{"formula": "CuLiK2Te2", "sg": "P-4m2, No. 115", "xc": "r2SCAN+rVV10", "net magnetic moment [μB per formula unit]": 0.00}
{"formula": "BeZnI4", "sg": "Pnma, No. 62", "xc": "r2SCAN+rVV10", "net magnetic moment [μB per formula unit]": 0.00}
{"formula": "Ir2YP", "sg": "I41/amd, No. 141", "xc": "r2SCAN", "net magnetic moment [μB per formula unit]": 0.00}
{"formula": "Nb3SbS6", "sg": "Cm, No. 8", "xc": "r2SCAN", "net magnetic moment [μB per formula unit]": 0.00}
{"formula": "CrMg7Ag24F48", "sg": "P-1, No. 2", "xc": "r2SCAN", "remark": "the magnetic order is undecided", "net magnetic moment [μB per formula unit]": 4.0}
{"formula": "NiBr2", "sg": "P-3m1, No. 164", "xc": "PBE", "remark": "another spin order may be lower", "net magnetic moment [μB per formula unit]": 1.99}
{"formula": "TaIrRhO6", "sg": "P42nm, No. 102", "xc": "r2SCAN", "net magnetic moment [μB per formula unit]": 1.00}
{"formula": "Rh2MnMgC", "sg": "P4/mmm, No. 123", "xc": "r2SCAN", "net magnetic moment [μB per formula unit]": 0.00}
{"formula": "W(N3)6", "sg": "P-3", "xc": "r2SCAN+rVV10", "net magnetic moment [μB per formula unit]": 0.00}
{"formula": "Mo2W3Nb2", "sg": "R-3m, No. 166", "xc": "r2SCAN", "net magnetic moment [μB per formula unit]": 0.00}
{"formula": "Cu4HfYCaGe4", "sg": "Imm2, No. 44", "xc": "r2SCAN", "net magnetic moment [μB per formula unit]": 0.00}
{"formula": "ErAuCu4", "sg": "F-43m", "xc": "rMS-RPBEl", "remark": "other calculations of this phase find no net moment", "net magnetic moment [μB per formula unit]": 2.72}
{"formula": "AgCuCo2Nb2", "sg": "Pmma, No. 51", "xc": "PBEsol", "remark": "another spin order may be lower", "net magnetic moment [μB per formula unit]": 1.03}
{"formula": "MnFe3", "sg": "Pm-3m", "xc": "r2SCAN", "net magnetic moment [μB per formula unit]": 2.89}
{"formula": "Sr4Fe3InO12", "sg": "Im-3m", "xc": "r2SCAN+U", "net magnetic moment [μB per formula unit]": 11.0}
{"formula": "Pt2Cd3", "sg": "P-3m1", "xc": "r2SCAN+rVV10", "net magnetic moment [μB per formula unit]": 0.00}
{"formula": "ellisite (Tl3AsS3)", "sg": "R3m, No. 160", "xc": "r2SCANh", "net magnetic moment [μB per formula unit]": 0.00}
{"formula": "chalcopyrite CuBS2", "xc": "r2SCAN", "net magnetic moment [μB per formula unit]": 0.00}
{"formula": "Ag5TlS4", "sg": "Cmc21, No. 36", "xc": "PBE", "net magnetic moment [μB per formula unit]": 0.00}
{"formula": "Ca4SrSi2", "sg": "Pmc21, No. 26", "xc": "r2SCAN", "net magnetic moment [μB per formula unit]": 0.4}
{"formula": "MnCsO2", "sg": "Cmcm, No. 63", "xc": "r2SCAN+rVV10", "net magnetic moment [μB per formula unit]": 0.00}
{"formula": "Pb3Bi4Te6", "sg": "R-3m", "xc": "r2SCAN+rVV10", "net magnetic moment [μB per formula unit]": 0.00}
{"formula": "PdSe", "sg": "P63/mmc, No. 194", "xc": "r2SCAN", "net magnetic moment [μB per formula unit]": 0.00}
{"formula": "Ca2Cu2Ge3", "sg": "Cmcm", "xc": "r2SCAN", "net magnetic moment [μB per formula unit]": 0.00}
{"formula": "TiRuSrBaO6", "sg": "F-43m, No. 216", "xc": "PBEsol", "remark": "another spin order may be lower", "net magnetic moment [μB per formula unit]": 1.99}
{"formula": "Ni9Mn2Sb", "sg": "P4/mmm, No. 123", "xc": "r2SCAN", "net magnetic moment [μB per formula unit]": 11.69}
{"formula": "Co8Ti3LiSi4", "sg": "Pm-3m, No. 221", "xc": "OFR2", "remark": "another spin order may be lower", "net magnetic moment [μB per formula unit]": 5.00}
{"formula": "Cu3MoTi4", "sg": "P4/mmm, No. 123", "xc": "LDA", "remark": "other calculations of this phase find no net moment", "net magnetic moment [μB per formula unit]": 1.18}
{"formula": "ScAgSn", "sg": "F-43m", "xc": "r2SCAN", "net magnetic moment [μB per formula unit]": 0.00}
{"formula": "MoAgCl6", "sg": "R-3", "xc": "r2SCAN", "net magnetic moment [μB per formula unit]": 1.00}
{"formula": "VSiO4", "sg": "I41md, No. 109", "xc": "AM05", "net magnetic moment [μB per formula unit]": 1.00}
{"formula": "NiRhF6", "sg": "P312", "xc": "HSE06", "net magnetic moment [μB per formula unit]": 3.00}